* Ag2Al2La (No. 139): PBEsol+SOC unit cell volume (Z = 2) 208.8 Å³
* C2HgN2S2 (No. 12): optPBE-vdW unit cell volume 290.9 Å³, number of formula units Z 2
* Cu2GaInTe4 (No. 82): MACE-MPA-0 (machine-learned potential) unit cell volume (16 atoms) 477.1 Å³
* Co5Fe4 (No. 139): HISS (remark: doubtful: the cell isn't fully relaxed) unit cell volume 220.6 Å³, number of atoms in the cell 18
* TiGa (Pm-3m): GGA-PBEsol unit cell volume (2 atoms) 30.64 Å³
* As2Cu2Er (No. 164): MACE-MPA-0 (machine-learned potential) unit cell volume 92.38 Å³, number of atoms in the cell 5, volume per atom 18.48 Å³
* GaInScY (No. 216): GGA-PBEsol unit cell volume 351.0 Å³, number of formula units Z 4
* CrRh3 (Pm-3m): GGA-PBE unit cell volume 54.76 Å³, number of formula units Z 1